First-principles data

According to r²SCAN, the CaYCuSe$_2$S (001) surface (space group No. 63) (outermost layer half a plane of CaCuS, subsurface Se) has an E$_{SS}$ − E$_V$ (filled surface states) of 0.25 eV and an isotropic surface stress f (tensile positive) of -0.1 N/m.